Within PBEsol+DMFT, monoclinic AlFeNa2O4 (P2/m, no. 10) is found to have a maximum long-time d-shell magnetic moment in the paramagnetic phase of 4.713 μB and a maximum instantaneous local moment of a d shell of 4.738 μB.
Within PBEsol+DMFT, orthorhombic GePtTi (Pnma, no. 62) (lattice parameters set to TiNiGe values) is found to have a maximum long-time d-shell magnetic moment in the paramagnetic phase of 0.050 μB, a maximum instantaneous local moment of a d shell of 1.631 μB and a quasiparticle mass enhancement of 1.128.
Within PBEsol+DMFT, cubic HfLiPbRh (F-43m, no. 216) is found to have a maximum long-time d-shell magnetic moment in the paramagnetic phase of 0.000 μB and a maximum instantaneous local moment of a d shell of 1.183 μB.
hexagonal Ni3Sn (P63/mmc, no. 194) (-0.8% equibiaxial strain in (0001)) was studied in PBEsol+DMFT, where its maximum long-time d-shell magnetic moment in the paramagnetic phase equals 0.092 μB, its maximum instantaneous local moment of a d shell equals 0.982 μB and its quasiparticle mass enhancement equals 1.500.
Within PBEsol+DMFT, tetragonal CoMo2 (I4/mcm, no. 140) is found to have a maximum long-time d-shell magnetic moment in the paramagnetic phase of 0.121 μB, a maximum instantaneous local moment of a d shell of 1.786 μB and a quasiparticle mass enhancement of 1.215.
Within PBEsol+DMFT, L12 Ni3Pt (shear strain of +3.6% between the [110] and [001] directions) is found to have a maximum long-time d-shell magnetic moment in the paramagnetic phase of 0.329 μB, a maximum instantaneous local moment of a d shell of 1.057 μB and a quasiparticle mass enhancement of 2.014.
Within PBEsol+DMFT, a neutral H interstitial in CsMnCl3 (Pm-3m) (30-atom cell) is found to have a maximum long-time d-shell magnetic moment in the paramagnetic phase of 4.863 μB and a maximum instantaneous local moment of a d shell of 4.877 μB.
Within PBEsol+DMFT, tetragonal Ag5Co (P4/mmm, no. 123) is found to have a maximum long-time d-shell magnetic moment in the paramagnetic phase of 1.759 μB and a maximum instantaneous local moment of a d shell of 1.900 μB.